{"formula": "MnRuSb2", "sg": "Pnnm", "xc": "r2SCAN+rVV10", "unit cell volume [Å³]": 156.6, "number of formula units Z": 2}
{"formula": "Ga2TiO5", "sg": "Cmcm", "xc": "r2SCAN meta-GGA", "volume of the conventional unit cell [Å³]": 355.8, "number of formula units Z": 4}
{"formula": "InGaAsSb", "sg": "R3m", "xc": "r2SCAN meta-GGA", "unit cell volume (hexagonal axes) [Å³]": 347.1, "number of formula units Z": 3}
{"formula": "Ga4PAs3", "sg": "Cm", "xc": "SevenNet-0 (machine-learned potential)", "conventional cell volume [Å³]": 367.1, "number of formula units Z": 2}
{"formula": "orthorhombic tridymite (silica)", "sg": "C2221", "xc": "r2SCAN meta-GGA", "volume of the unit cell [Å³]": 357.1, "number of formula units Z": 8}
{"formula": "Cs2AuAs", "sg": "Cmcm", "xc": "DFT (PBEsol)", "volume of the unit cell [Å³]": 558.9, "number of formula units Z": 4}
{"formula": "MnSnF4", "sg": "C2/c", "xc": "PBE+U", "conventional cell volume [Å³]": 857.8, "number of atoms in the cell": 48}
{"formula": "GaAl3P2As2", "sg": "C2", "xc": "SevenNet-l3i5 (machine-learned potential)", "cell volume V (32 atoms) [Å³]": 705.1}
{"formula": "Cd2Hg2ZnTe5", "sg": "Cm", "xc": "r2SCAN meta-GGA", "unit-cell volume [Å³]": 677.7, "number of formula units Z": 2}
{"formula": "tin(II) monofluorophosphate", "sg": "Pnma", "xc": "r2SCAN+rVV10", "cell volume (24 atoms) [Å³]": 377.0}
{"formula": "BeAg2SnS4", "sg": "I-42m", "xc": "r2SCAN meta-GGA", "volume of the unit cell [Å³]": 338.2, "number of formula units Z": 2, "volume per atom [Å³]": 21.14}
{"formula": "V4AlC2P", "sg": "P-6m2", "xc": "r2SCAN meta-GGA", "unit-cell volume [Å³]": 91.65, "number of atoms in the cell": 8}